Calculated properties

| Formula | Space group | Case | Theory | Remark | Static dielectric constant | measured |
|---|---|---|---|---|---|---|
| CaO₃ (calcium oxide) | #41 | +1% (001) biaxial strain | r2SCAN meta-GGA | - | 9.1 | - |
| 4M-yttrium fluoroselenide | - | - | r2SCAN meta-GGA | - | 13.3 | - |
| ramsdellite titanium dioxide | - | - | DFT (PBEsol) | doubtful: two programs disagree under PBEsol | 63.7 | TiO2 (phase not stated): static permittivity 100 (same at 1 MHz) |
| GaB₂N₂P | #119 | - | DFT (PBEsol) | doubtful | 11.8 | - |
| chalcopyrite magnesium germanium phosphide | - | - | DFT (PBEsol) | doubtful | 12.1 | - |
| CdZn₃SeTe₃ | #38 | +0.5% (010) biaxial strain | r2SCAN meta-GGA | - | 10.6 | - |
| Ti2V3O10 | Pmn21 | - | r²SCAN+U, with HSE06's ε∞ | - | 104.4 | - |
| aluminum telluride | #9 | - | r²SCAN and r²SCAN+rVV10 | - | 9.7 | - |
| RbScTe₂ (rubidium scandium telluride) | #164 | - | DFT (PBEsol) | doubtful | 16.6 | - |
| RuPSe | #14 | - | r2SCAN meta-GGA | - | 26.3 | - |
| barium orthosilicate | #70 | - | DFT (PBEsol) | - | 10.9 | - |
| Sr₂CdB₂O₆ | #12 | - | DFT (PBEsol) | - | 13.0 | - |
| MgCN2 | I-42d | - | r²SCAN+rVV10 | - | 5.8 | - |
| Ca₂AgF₆ (calcium silver fluoride) | #2 | - | r²SCAN and HSE06 | - | 7.3 | - |
| orthorhombic gadolinium orthoferrite | - | - | revPBE+D3 | - | 50.5 | - |
| Pb2Zn2SeSTe2 | Pm | - | DFT (PBEsol) | doubtful | 21.5 | - |